Q: What does PET-MAD-S 1.6 (machine-learned potential) give for SnPbCd2Zn4Te8 in Pm?
A: The cell volume V (16 atoms) is 524.6 Å³.

Q: What does DFT (PBEsol) give for Ag2PbGeS4 in I-4?
A: The cell volume is 389.2 Å³ and the number of formula units Z is 2.

Task: estimate the DFT (PBE) result for NiHfTe in P4/nmm.
Answer: volume of the unit cell (Z = 2) 128.7 Å³

Task: estimate the B3LYP result for 211 MAX phase vanadium aluminium carbide.
Answer: cell volume 95.60 Å³ and number of formula units Z 2

Task: estimate the r2SCAN meta-GGA result for gamma-CuTi-type TiAg.
Answer: conventional cell volume (Z = 2) 68.51 Å³

Task: estimate the r2SCAN meta-GGA result for Y2PtSi (yttrium platinum silicide) in Amm2.
Answer: unit cell volume 178.6 Å³ and number of formula units Z 2

Task: estimate the DFT (PBEsol) result for Mo7RuN8 (molybdenum ruthenium nitride) in P-3m1.
Answer: unit-cell volume 156.3 Å³ and number of formula units Z 1

Q: What does HSEsol give for TiPdSi (titanium palladium silicide) in P63mc?
A: The unit cell volume (Z = 2) is 88.26 Å³ and the volume per atom is 14.71 Å³.

Task: estimate the BLYP+D3(BJ) result for BeSnAs2 (beryllium tin arsenide) in R3m.
Answer: unit-cell volume (hexagonal axes, 12 atoms) 265.5 Å³

Q: What does rev-vdW-DF2 give for YGe2 in P21/m?
A: The conventional cell volume (6 atoms) is 130.0 Å³.

Q: What does r2SCAN meta-GGA give for La4BiO4Br in Cmmm?
A: The unit cell volume is 450.4 Å³ and the number of formula units Z is 2.

Q: What does r2SCAN meta-GGA give for Zr2AlC MAX phase in P63/mmc?
A: The volume of the unit cell is 139.1 Å³ and the number of atoms in the cell is 8.